Simulation summary

compound; space group; theory; remark; enthalpy of mixing ΔH_mix from the P2/m end members PdTe5 and PdSe5 [meV/atom]
PdTeSe4; P2/m; HSE06; doubtful: the cell and its end members may not have kept one structure; -23.96